Computed values

Q: What does PBEsol give for ordered W₀.₅Mo₀.₅ in R3̄m?
A: The conventional cell volume (hexagonal axes) is 95.32 Å³ and the number of atoms in the cell is 6.

Q: What does r²SCAN give for Ag1 Mg1 Ti1 Tl1 in F4̄3m?
A: The conventional cell volume is 306.5 Å³ and the number of atoms in the cell is 16.